First-principles data

formula, space group, method, remark, result
Eu2Pd4As3, I-4m2, r2SCAN meta-GGA, -, unit cell volume (Z = 2) 364.3 Å³
Na2In2SiS6, Cc, rev-vdW-DF2, -, unit cell volume 1096 Å³; number of formula units Z 4; volume per atom 24.90 Å³
Ti2HgN2, P4mm, DFT (PBEsol), -, volume of the conventional unit cell 79.85 Å³; number of formula units Z 1
CaNbO2N, Pmc21, r2SCAN meta-GGA, -, volume of the unit cell (20 atoms) 247.6 Å³
Ni2GeTe5, P-3m1, r2SCAN+rVV10, -, volume of the unit cell 385.6 Å³; number of atoms in the cell 16
Ti8Fe6IrRh, I4/mmm, DFT (PBEsol), -, unit cell volume 414.7 Å³; number of formula units Z 2
Zr2FeAl3, P63/mmc, HSE06 hybrid DFT, not the ground state; doubtful, volume of the conventional unit cell (Z = 2) 207.7 Å³
PbSbS2Br, C2/m, WC, -, unit cell volume (Z = 4) 561.7 Å³
Mg6SiSn2, Immm, PET-OMAD-S (machine-learned potential), -, conventional cell volume (18 atoms) 431.5 Å³
PtPd, Pm-3m, DFT-LDA, -, unit cell volume (Z = 1) 29.22 Å³; volume per atom 14.61 Å³
NbSi6C5Ge2, R3m, rev-vdW-DF2, -, "volume of the unit cell (hexagonal axes, 42 atoms) 567.4 Å³"
A15 Ta3Sn, -, PET-OMAD-S (machine-learned potential), -, unit-cell volume (8 atoms) 145.0 Å³; volume per atom 18.12 Å³
LiInS2, P-3m1, r2SCAN meta-GGA, -, cell volume V 75.34 Å³; number of formula units Z 1; volume per atom 18.83 Å³
InAl5P6, Cm, PET-OMAD-S (machine-learned potential), -, volume of the conventional unit cell 509.2 Å³; number of atoms in the cell 24
Mg2STe, I-42d, vdW-DF-C09, -, volume of the conventional unit cell 449.4 Å³; number of formula units Z 4; volume per atom 28.09 Å³
BiTaS4, I41/a, HSE06 hybrid DFT, -, volume of the unit cell 569.4 Å³; number of atoms in the cell 24; volume per atom 23.73 Å³
Cs2GeCl3I3, R3m, PET-OMAD-S (machine-learned potential), -, unit cell volume (hexagonal axes) 982.6 Å³; number of formula units Z 3
Ba(O2)3, C2/c, r2SCAN meta-GGA, -, conventional cell volume (28 atoms) 455.6 Å³
BaPbGa2Al2Se8, P422, DFT (PBEsol), -, unit cell volume 373.7 Å³; number of atoms in the cell 14
Sc5S4Cl2, R-3m, r2SCAN meta-GGA, -, unit cell volume (hexagonal axes) 641.2 Å³; number of atoms in the cell 33
SiO2, Ima2, r2SCAN+D3(BJ), -, cell volume 421.4 Å³; number of formula units Z 8; volume per atom 17.56 Å³
NaSnTa2S4, R-3m, optB86b-vdW, -, "unit cell volume (hexagonal axes, Z = 3) 464.2 Å³"
zinc-blende SiGe, -, GFN1-xTB (tight binding), -, unit-cell volume 185.1 Å³; number of formula units Z 4
CsCoCrF6, C2/m, PBE+U, -, unit cell volume 587.9 Å³; number of formula units Z 4; volume per atom 16.33 Å³